- Rb2Ag2SeTe (P-6m2): AM05 volume of the unit cell (6 atoms) 188.1 Å³, volume per atom 31.35 Å³
- PdPt2Co (P4/mmm, #123): r2SCAN unit-cell volume 57.32 Å³, number of atoms in the cell 4
- SnHf5C6 (P-62m, #189): PBE unit cell volume (12 atoms) 180.0 Å³, volume per atom 15.00 Å³
- CoMoTi2 (P4/mmm, #123): MACE-MPA-0 (machine-learned potential) conventional cell volume 57.89 Å³, number of formula units Z 1
- ZnGeN2 (Ima2, #46): PET-OMat-S (machine-learned potential) unit cell volume (Z = 4) 221.6 Å³
- Co5Pd8S14 (C222): r2SCAN cell volume V (54 atoms) 1002 Å³
- TaAg2NaSe4 (I-42m, #121): r2SCAN+rVV10 cell volume V 395.5 Å³, number of atoms in the cell 16
- V6Na3O13 (C2/m, #12): PBE+U cell volume (44 atoms) 520.5 Å³, volume per atom 11.83 Å³
- InAg3 (I4/mmm, #139): r2SCAN unit cell volume 146.7 Å³, number of atoms in the cell 8, volume per atom 18.34 Å³
- α-Al2Ca3N4: r2SCAN unit cell volume 488.2 Å³, number of atoms in the cell 36
- NbTaN2 (P4/mmm, #123): LDA unit cell volume (4 atoms) 41.39 Å³, volume per atom 10.35 Å³
- InPdLi2 (F-43m, #216): r2SCAN volume of the unit cell (16 atoms) 258.5 Å³
- Sr2HgNi2O5 (P-3m1): r2SCAN+U conventional cell volume 159.5 Å³, number of atoms in the cell 10
- Zr3HfC4 (Pm-3m, #221): OFR2 cell volume (8 atoms) 102.2 Å³
- Laves phase U2Fe3Ge (P63/mmc): r2SCAN unit cell volume 187.7 Å³, number of atoms in the cell 12
- In6Pt4La (I-42m, #121): r2SCAN+rVV10 cell volume 487.5 Å³, number of formula units Z 2, volume per atom 22.16 Å³
- delafossite InCuO2 (R-3m, #166): PBE cell volume V (hexagonal axes) 170.7 Å³, number of formula units Z 3
- RuNiIr6 (Cmmm, #65): PET-OMat-S (machine-learned potential) unit cell volume (Z = 2) 224.3 Å³
- CsDyCdTe3 (Cmcm): r2SCAN+rVV10 cell volume (Z = 4) 882.7 Å³
- TaYN2F2 (P-4m2, #115): PBE volume of the unit cell (Z = 1) 75.15 Å³
- Zn2Sn4S3Se3 (C2/m, #12): r2SCAN volume of the unit cell 564.6 Å³, number of formula units Z 2, volume per atom 23.53 Å³
- CuAu-ordered AlGaN2: vdW-DF volume of the unit cell (4 atoms) 46.17 Å³, volume per atom 11.54 Å³
- BaGa2Si2O8 (C2/c): HSEsol cell volume 1509 Å³, number of formula units Z 8
- Cu2MgSiSSe3 (Cm): PBEsol+U unit cell volume (Z = 2) 332.1 Å³